Calculated properties

## beta-thulium disilicate
DFT-r2SCAN results
elastic stiffness constant C$_{46}$: 27.6 GPa

## Ga$_4$AgCa [C2/m], (110)-oriented surface, film thickness 15.3 Å
r²SCAN+SOC results
workfunction: 3.86 eV

## Ga$_3$ZnPd$_4$Y$_2$ [P$\bar{4}$m2]
DFT-r2SCAN results
V$_{zz}$(Y): 4.07 ×10²¹ V/m²
η$_Q$(Y): 0.13
V$_{zz}$(Zn): -3.06 ×10²¹ V/m²
η$_Q$(Zn): 0.00
magnitude of the Zn quadrupole coupling constant: 9.03 MHz
highest nuclear quadrupole resonance frequency of zinc: 2.71 MHz

## IrFe [Pm$\bar{3}$m]
DFT-r2SCAN results
maximum sphere-projected spin moment: 3.35 μB

## Zn$_2$RhGe [P6$_3$/mmc]
DFT-r2SCAN results
Rh 4d contribution to N(E$_F$) in states per eV per Rh atom: 0.25
Zn 3d contribution to N(E$_F$) in states per eV per Zn atom: 0.006
Ge 4s contribution to N(E$_F$) in states per eV per Ge atom: 0.039
Ge 4p contribution to N(E$_F$) in states per eV per Ge atom: 0.29

## AgY$_2$Si$_2$ [C2/m]
DFT-r2SCAN results
shear modulus μ: 61.4 GPa
E-modulus: 151 GPa
Poisson's ratio: 0.23
ρ: 5.47 g/cm³
bulk modulus (K): 93.1 GPa
universal elastic anisotropy index: 0.23

## Sc$_2$Se$_3$ (scandium(III) selenide) [Fddd], for T = 600 K
DFT-r2SCAN results
100 × F$_{cubic}$/F$_{harmonic}$ at classical thermal displacements: 25
percent 4-phonon contribution to τ⁻¹ of heat-carrying phonons: 7
coherence contribution to lattice thermal conductivity in percent: 15

## FeTaB$_2$ [Pnma]
DFT-r2SCAN results
remark: metallic, and in good metals electrons carry most of the heat
B/G: 1.39
P-wave velocity V$_P$: 6.97 km/s
transverse sound velocity: 4.22 km/s
average sound velocity: 4.67 km/s
Debye characteristic temperature: 652 K
minimum lattice contribution to the thermal conductivity: 1.9 W/mK

## bcc Na (110) on top of cubic Mo$_3$Ge (110), coincidence cell 3
r²SCAN+rVV10 results
W$_{sep}$: 1.44 J m⁻²
shortest interatomic distance across the interface: 3.06 angstrom
work function difference (Na minus Mo$_3$Ge): -1.08 eV

## orthorhombic Y2Mo3O12 [Pbcn]
DFT-r2SCAN results
effective mass of electrons: 1.90 mₑ

## Mn$_6$La$_2$BaSi$_6$ [I4/mmm]
DFT-r2SCAN results
E$_{form}$: -0.55 eV per atom

## La3Mo4O16F [P-1], S on F's site, in the growth that favours it most
r²SCAN with HSE06 band edges results
remark: further charges may be stable
formation energy in the +3 charge state with the Fermi level at the valence band maximum: -5.84 eV
formation energy in the +2 charge state with the Fermi level at the valence band maximum: -2.88 eV
formation energy in the +1 charge state with the Fermi level at the valence band maximum: -0.58 eV
formation energy in the 0 charge state with the Fermi level at the valence band maximum: 2.74 eV
formation energy in the -1 charge state with the Fermi level at the valence band maximum: 5.63 eV

## Ir$_6$MnTi [P4/mmm]
DFT-r2SCAN results
V$_{zz}$(Ti): -0.40 ×10²¹ V/m²
η$_Q$(Ti): 0.00
magnitude of the Ti quadrupole coupling constant: 2.42 MHz
highest nuclear quadrupole resonance frequency of titanium: 0.518 MHz
V$_{zz}$(Mn): 0.39 ×10²¹ V/m²
η$_Q$(Mn): 0.00

## LaCuON [P4/nmm]
DFT-r2SCAN results
intraband plasma frequency: 1.75 eV
root mean square (RMS) electron velocity on the Fermi surface: 3.74 ×10⁵ m/s
resistivity–mean free path product (ρλ): 62.2 ×10⁻¹⁶ Ω m²
min. plasma freq.: 0.23 eV
plasma frequency along the direction where it is highest: 2.13 eV
ρ$_{0λ}$ along the best axis: 41.7 ×10⁻¹⁶ Ω m²

## cubic AuZn (100) on top of monoclinic Sc$_2$Si$_2$O$_7$ (010)
r²SCAN+rVV10 results
shortest interatomic distance across the interface: 1.98 angstrom
interfacial dipole: 1.81 eV

## C$_{10}$H$_8$BrP$_3$O$_2$ [P2$_1$/m]
rVV10 results
remark: without LO-TO splitting
highest Γ-point phonon frequency: 3128 cm-1